DFT (r2SCAN) gives Sr3(BO3)P in P63/mmc, no. 194 (at T = 300 K) a cubic anharmonic force as a percentage of the harmonic force at classical thermal displacements of 14, a percent 4-phonon contribution to τ⁻¹ of heat-carrying phonons of 7 and a percentage contribution of tunneling to thermal conductivity of 6. r2SCAN+D3(BJ) gives an ultrathin sheet of Hf2S3Se in Pm, no. 6 (N = 2 layers) a cleavage energy of 0.3 J m⁻².